Calculated properties

## VMoPtNi (Pmmm)
PBEsol results
average DOS within approximately ±0.4 eV of the Fermi level: 0.861 states/eV per atom

## CdGeAsP (I212121)
r²SCAN results
B0: 67 GPa

## Mn3Si3O10 (C2/c)
HSE06 results
maximum magnitude of the atomic-sphere moment μ(Mn): 4.23 μB

## C14H10CuN2O11Sr (P-1)
r2SCAN+rVV10 shifted to the HSE06 gap results
refractive index n at 12° from [100] (λ = 589 nm): 1.56
refractive index at 589 nm at 13° to the c axis: 1.92
principal refractive index at 589 nm approximately along b*: 2.03

## ZnO, migration of the In interstitial, 3+ charge state
RPA+ on r2SCAN's orbitals results
remark: r2SCAN's barrier changed by +0.34 eV from the smaller supercell to the larger, so it may not be converged in the cell's size; this method missed its lab check
migration barrier in the (0 0 1) plane: 1.50 eV

## YScO2Se (P21/m), H_{i} defect, in the growth that favours it most
r2SCAN with HSE06 band edges results
midgap formation energy: 1.82 eV

## PbNiPuO6 (P-31c)
r2SCAN+U results
NN Pu–O separation: 2.01 Å
NN Ni–O separation: 2.05 Å
NN Pb–O separation: 2.32 Å

## Ba2In7Ge (P-4m2)
r²SCAN results
Ba 5d projected DOS at the Fermi level (states/eV per Ba atom): 0.19
In 5s projected DOS at the Fermi level (states/eV per In atom): 0.039
In 5p projected DOS at the Fermi level (states/eV per In atom): 0.20
Ge 4s projected DOS at the Fermi level (states/eV per Ge atom): 0.10
Ge 4p projected DOS at the Fermi level (states/eV per Ge atom): 0.35